Computed values

Q: What does r2SCAN+rVV10 give for Sc6Sb5Te in C2/m?
A: The unscreened Drude plasma energy is 3.16 eV, the lowest plasmon frequency is 15.90 eV, the solar absorptance of an opaque sample is 58 %, the VLT (10 nm film) is 30 %, the energy width ΔE of the hyperbolic window is 0.00 eV and the average interband dielectric loss factor ε″ over the 800–2500 nm band is 9.4.

Task: estimate the r2SCAN+rVV10 result for KTlAg2Cl6 in R3.
Answer: energy above the convex hull 33 meV per atom, cohesive energy (E_coh) 2.85 eV per atom, ρ_calc 4.27 g/cm3 and DFT+SOC formation energy -1.088 eV per atom

Task: estimate the r²SCAN result for Ge1 In1 Pd1 in F-43m, cubic.
Answer: avg. Bader charge (Pd) -0.73 e, avg. Bader charge (In) 0.70 e and avg. Bader charge (Ge) 0.03 e

Task: estimate the HSE06 + spin-orbit coupling result for electron carriers in Ca1 Mo1 O6 Sr2 in Pmmn, orthorhombic.
Answer: S at carrier concentration 1e+18 cm⁻³ and T = 300 K -611 uV/K, S at carrier concentration 1e+19 cm⁻³ and T = 300 K -413 uV/K, S at carrier concentration 1e+20 cm⁻³ and T = 300 K -224 uV/K and S at carrier concentration 1e+21 cm⁻³ and T = 300 K -87 uV/K